- orthorhombic CuFeSc2O6 (space group No. 38): r²SCAN+U ρ_calc 4.59 g cm⁻³, formation energy ΔEcp relative to the most competing phases 86 meV per atom
- trigonal Hf3NbMn8 (space group No. 156), spin polarization neglected: DFT (r2SCAN) ρ_calc 10.94 g cm⁻³, cohesion energy 4.20 eV atom⁻¹, density of states at the Fermi energy 1.35 per eV per atom
- glassy silicon aluminum oxide (Si0.79Al0.21O1.895): r²SCAN+rVV10 (remark: a learned potential made the glass) volumetric mass density 2.321 g cm⁻³, Young's modulus E 70.905 GPa, mean cationic coordination number ⟨CN⟩ 4.005, average bond distance 1.648 Å, formation energy per atom -2.987 eV atom⁻¹
- O3-lithium chromite: r²SCAN+U ρ_calc 4.33 g cm⁻³, formation energy ΔEcp relative to the most competing phases -139 meV per atom
- tetragonal CaPt2Sb2 (space group No. 129): DFT (r2SCAN) ρ_calc 9.845 g cm⁻³, nearest-neighbor distance averaged over all atoms 2.781 Å, unit-cell edge length a 4.631 Å, lattice parameter c 10.60 Å, mean bond length at the Ca site for 18-fold coordination 3.577 Å
- monoclinic La5Mo2O12 (space group No. 5): r²SCAN+U ρ_calc 6.07 g cm⁻³, formation energy ΔEcp relative to the most competing phases -3 meV per atom
- glassy Te-Ge (32 at.% Ge, balance Te): a learned potential volumetric mass density 5.307 g cm⁻³, atomic number density 29.054 atoms/nm³, average coordination number 2.759
- glassy (Hf0.6Zr0.4)O2: r²SCAN+rVV10 (remark: a learned potential made the glass) density d 7.93 g cm⁻³
- hexagonal LaTeF (space group No. 187): DFT (r2SCAN) ρ_calc 6.499 g cm⁻³, nearest-neighbor distance averaged over all atoms 2.779 Å, unit-cell edge length a 4.303 Å, lattice parameter c 4.549 Å, average Te-site bond length (12 nearest neighbors) 3.368 Å
- BaFe2Al3 (space group Cmcm): DFT (r2SCAN) ρ_calc 4.68 g cm⁻³
- Cu2Al (space group P4/nmm): DFT (r2SCAN) ρ_calc 6.424 g cm⁻³, nearest-neighbor distance averaged over all atoms 2.466 Å, unit-cell edge length a 3.602 Å, lattice parameter c 6.140 Å, average Al-site bond length (9 nearest neighbors) 2.588 Å
- orthorhombic NbCoAl (space group No. 62): DFT (r2SCAN) ρ_calc 6.97 g cm⁻³, formation energy ΔEcp relative to the most competing phases 86 meV per atom, cohesion energy 5.28 eV atom⁻¹, density of states at the Fermi energy 0.58 per eV per atom
- orthorhombic LaSbTe (space group No. 62): r²SCAN+rVV10 ρ_calc 6.81 g cm⁻³, formation energy ΔEcp relative to the most competing phases 30 meV per atom, cohesion energy 4.62 eV atom⁻¹
- tetragonal Ba2CdTeO6 (space group No. 87): r²SCAN+rVV10 ρ_calc 6.99 g cm⁻³, formation energy ΔEcp relative to the most competing phases -77 meV per atom, cohesion energy 4.79 eV atom⁻¹
- tetragonal NaIn4 (space group No. 139): DFT (r2SCAN) ρ_calc 5.62 g cm⁻³, cohesion energy 2.29 eV atom⁻¹, density of states at the Fermi energy 0.21 per eV per atom
- rhombohedral AlTa3N6 (space group No. 148): DFT (r2SCAN) ρ_calc 9.87 g cm⁻³, formation energy ΔEcp relative to the most competing phases 53 meV per atom, cohesion energy 6.91 eV atom⁻¹
- glassy HfAlSiON (28 at.% Hf, 10 at.% Al, 2 at.% Si, 30 at.% O and 30 at.% N): r²SCAN+rVV10 (remark: a learned potential made the glass) density d 8.28 g cm⁻³
- monoclinic PbTeS4 (space group No. 10): r²SCAN+D3(BJ) ρ_calc 5.298 g cm⁻³, nearest-neighbor distance averaged over all atoms 2.674 Å, unit-cell edge length a 5.838 Å, b-axis length 3.811 Å, lattice parameter c 6.526 Å, β angle of the conventional unit cell 91.49 deg
- hexagonal ScAgSn (space group No. 189): DFT (r2SCAN) ρ_calc 7.05 g cm⁻³, formation energy ΔEcp relative to the most competing phases 8 meV per atom, cohesion energy 3.88 eV atom⁻¹, density of states at the Fermi energy 0.18 per eV per atom
- orthorhombic scandium monosilicide (space group No. 62): DFT (r2SCAN) ρ_calc 3.358 g cm⁻³, nearest-neighbor distance averaged over all atoms 2.590 Å, unit-cell edge length a 7.390 Å, b-axis length 3.663 Å, lattice parameter c 5.337 Å, average Sc-site bond length (7 nearest neighbors) 2.828 Å; vs observed: ScSi (CrB type, Cmcm): density 3.36 g/cm³
- glassy tantalum silicon oxide (Ta0.77Si0.23O2.385): r²SCAN+rVV10 (remark: a learned potential made the glass) density d 6.37 g cm⁻³
- Ni2AlGe3 (space group P-4m2): DFT (r2SCAN) ρ_calc 6.75 g cm⁻³, formation energy ΔEcp relative to the most competing phases 36 meV per atom, cohesion energy 4.37 eV atom⁻¹, density of states at the Fermi energy 0.29 per eV per atom
- Sr2Mg4Ga3Al (space group P-4m2): DFT (r2SCAN) ρ_calc 3.45 g cm⁻³
- Sc2AgSi2 (space group P4/mbm): DFT (r2SCAN) ρ_calc 4.74 g cm⁻³, formation energy ΔEcp relative to the most competing phases 34 meV per atom, cohesion energy 4.71 eV atom⁻¹, density of states at the Fermi energy 0.51 per eV per atom
- TiMoIr2Co4 (space group Amm2): DFT (r2SCAN) ρ_calc 12.81 g cm⁻³, nearest-neighbor distance averaged over all atoms 2.523 Å, unit-cell edge length a 4.181 Å, b-axis length 5.281 Å, lattice parameter c 8.971 Å, average Ti-site bond length (12 nearest neighbors) 2.614 Å
- monoclinic RbTbMo2O8 (space group No. 15): hybrid DFT (HSE06) ρ_calc 5.77 g cm⁻³, formation energy ΔEcp relative to the most competing phases 27 meV per atom
- orthorhombic Th2RuSi3 (space group No. 44): DFT (r2SCAN) ρ_calc 8.73 g cm⁻³, formation energy ΔEcp relative to the most competing phases 57 meV per atom, cohesion energy 6.17 eV atom⁻¹, density of states at the Fermi energy 0.45 per eV per atom
- trigonal MnCrHfO7 (space group No. 163): r²SCAN+U+rVV10 ρ_calc 5.40 g cm⁻³, formation energy ΔEcp relative to the most competing phases 48 meV per atom
- orthorhombic Cr2FeN (space group No. 63): DFT (r2SCAN) ρ_calc 6.68 g cm⁻³
- glassy Ge-Te-Si (32 at.% Te and 31 at.% Si, balance Ge): r²SCAN+rVV10 (remark: a learned potential made the glass) volumetric mass density 4.682 g cm⁻³, Young's modulus E 49.579 GPa, average coordination number 3.373, average bond distance 2.517 Å, formation energy per atom 0.109 eV atom⁻¹
- Bi2SO6 (space group Cmce): DFT (r2SCAN) ρ_calc 8.519 g cm⁻³, nearest-neighbor distance averaged over all atoms 1.931 Å, unit-cell edge length a 5.276 Å, b-axis length 15.20 Å, lattice parameter c 5.310 Å, average S-site bond length (6 nearest neighbors) 1.792 Å
- hexagonal Dy2OsGa3 (space group No. 194): DFT (r2SCAN) ρ_calc 10.93 g cm⁻³, formation energy ΔEcp relative to the most competing phases -9 meV per atom, density of states at the Fermi energy 0.38 per eV per atom